DFT results

GePd$_2$Si [P2$_1$/m, No. 11] by PBEsol -> volume of the unit cell 121.9 Å³, number of atoms in the cell 8, volume per atom 15.23 Å³
alpha-BeO$_4$S by HSEsol -> volume of the unit cell 140.3 Å³, number of atoms in the cell 12
InNi$_3$ [I4/mmm, No. 139] by AM05 -> volume of the unit cell (8 atoms) 99.45 Å³
PbZn2(BO3)2 [Pccn] by r²SCAN -> volume of the unit cell 589.6 Å³, number of atoms in the cell 44
K$_2$Rb$_2$SSe [Pmn2$_1$, No. 31] by PET-OMat-S (machine-learned potential) -> volume of the unit cell 426.5 Å³, number of atoms in the cell 12
zinc-blende HgSe [F$\bar{4}$3m, No. 216] by PET-MAD-S 1.6 (machine-learned potential) -> volume of the unit cell (Z = 4) 238.4 Å³
AgCa$_2$Mg$_3$ [P6$_3$/mmc, No. 194] by r²SCAN -> volume of the unit cell (12 atoms) 311.5 Å³
langasite-type Ba$_3$Ga$_3$NbO$_{14}$Si$_2$ by r²SCAN -> volume of the unit cell 328.2 Å³, number of atoms in the cell 23
NaCrV4O12 [C2/c] by r2SCAN+U -> volume of the unit cell (72 atoms) 805.7 Å³
BaBiNaO$_6$W [F$\bar{4}$3m, No. 216] by vdW-DF2 -> volume of the unit cell (Z = 4) 649.8 Å³
FeO$_8$P$_2$Sn [P2$_1$/m, No. 11] by PBE+U -> volume of the unit cell (24 atoms) 307.0 Å³, volume per atom 12.79 Å³
TaW2Co2NiB3 [P21/c] by r²SCAN -> volume of the unit cell (36 atoms) 371.5 Å³, volume per atom 10.32 Å³
Au$_3$KS$_2$ [C2/m, No. 12] by r²SCAN -> volume of the unit cell (Z = 4) 633.1 Å³
TaVCo4 [F-43m] by CHGNet 0.3.0 (machine-learned potential) -> volume of the unit cell (Z = 4) 289.4 Å³
CaOS$_3$Sr$_3$ [P4/mmm, No. 123] by MACE-MPA-0 (machine-learned potential) -> volume of the unit cell 197.4 Å³, number of atoms in the cell 8
KCoUSe3 [Cmcm] by r2SCAN+rVV10 -> volume of the unit cell (24 atoms) 623.8 Å³
Hf$_2$In$_2$MnS$_6$ [C2/m, No. 12] by PBEsol -> volume of the unit cell (Z = 2) 497.0 Å³, volume per atom 22.59 Å³
Se$_4$TeZn$_5$ [I$\bar{4}$m2, No. 119] by r2SCAN+D4 -> volume of the unit cell 471.4 Å³, number of atoms in the cell 20
AgBaGeSr [R3m, No. 160] by optB88-vdW -> volume of the unit cell (hexagonal axes, 12 atoms) 456.9 Å³
CmSeI [Pmmn, No. 59] by r2SCAN+rVV10 -> volume of the unit cell 220.2 Å³, number of atoms in the cell 6
SnC3O8 [C2] by PBE -> volume of the unit cell 238.3 Å³, number of atoms in the cell 24, volume per atom 9.928 Å³
AlNiRuTi [P4mm, No. 99] by PBEsol -> volume of the unit cell (4 atoms) 52.54 Å³, volume per atom 13.14 Å³
Ca3Ni2Ge3 [Cmcm] by r²SCAN -> volume of the unit cell (32 atoms) 634.6 Å³
AgAl$_8$Ga$_7$Sb$_{16}$ [P1, No. 1] by HSEsol -> volume of the unit cell 912.0 Å³, number of atoms in the cell 32